DFT results

PBEsol run on AcNi2B2 (I4/mmm) finished: net spin moment = 0.00 Bohr magnetons per atom
r2SCAN run on Cu6Fe2SnS8 (P-4m2) finished: net spin moment = 0.00 Bohr magnetons per atom